DFT results

Within r2SCAN+U, Ba4CaMn2MoO12 in R3m is found to have an electron effective mass in the ab plane of 5.9 m_0 and a me* along c of 48 m_0.
Within r2SCAN+U, KSrTiF6 in Imma is found to have an electron effective mass me* along the a direction of 4.5 m_0.